DFT results

tetragonal TiGeO4 [I-4m2], -2% isotropic strain within the (001) plane
functional: r2SCAN
remark: without LO-TO splitting
highest Γ-point phonon frequency: 819 1/cm

monoclinic Y2MgCoO6 [P21/c]
functional: r²SCAN+U
hole mass 23° off the bc-plane normal: 5.3 mₑ
hole effective mass along b: 7.5 mₑ
effective hole mass 3° away from the [10−1] direction: 11 mₑ

scheelite-type strontium molybdate [I41/a]
functional: r²SCAN + SOC
VB spin splitting: 0.00 meV
valence-band spin-splitting coefficient α: 0.00 eV Å
conduction band spin-splitting energy: 0.00 meV
CB spin-splitting coefficient α: 0.00 eV Å

WTi2C2Si [P63/mmc]
functional: PBEsol+DMFT
largest long-lived d-shell local moment in the paramagnetic state: 0.042 μ_B
maximum short-time (τ = 0) d-shell moment: 1.562 μ_B
quasiparticle mass renormalisation: 1.065